Crystal & Symmetry & Functional & Remark & Result \\
\hline
AgCdGaTe3 & Cm & r²SCAN+rVV10 & - & magnetic moment 0.00 μB/formula unit \\
Ta3Cr2AlB5 & P63/mmc & PBE & - & net magnetic moment 0.00 μB per formula unit \\
BeLi$_{2}$O$_{2}$ & Pbcn, orthorhombic & r²SCAN & - & total spin moment per formula unit 0.00 μB \\
AlFeMn$_{2}$ & Fm-3m, cubic & r²SCAN & not the ground state & magnetic moment 8.02 μB/formula unit \\
Ti$_{2}$NiFeO$_{6}$ & R3, rhombohedral & r²SCAN & another spin order may be lower & M$_{tot}$ per f.u. 6.0 μB \\
NbTa$_{2}$Si & I-4, tetragonal & PBE & - & magnetic moment 0.00 μB/formula unit \\
RuIn$_{3}$Rb$_{3}$O$_{8}$ & R-3m, rhombohedral & r²SCAN & - & magnetic moment 0.00 μB/formula unit \\
Ni$_{2}$Co$_{3}$Fe$_{2}$ & C2/m, monoclinic & TM & - & total spin moment 11.71 μB/formula unit \\
thulium oxysulfide & P-3m1, trigonal & r²SCAN+rVV10 & 4f moments left out & magnetic moment 0.00 μB/formula unit \\
SnPt$_{2}$Np$_{2}$ & P4/mbm, tetragonal & HSE06 & another spin order may be lower & magnetic moment 7.93 μB per formula unit \\
IrScNi$_{2}$MgLi$_{5}$O$_{10}$ & C2, monoclinic & r²SCAN & - & M$_{tot}$ per f.u. 0.00 μB \\
CdNi$_{4}$Tb & F-43m, cubic & r²SCAN & 4f moments left out; the magnetic order is undecided & magnetic moment per formula unit 0.64 μB \\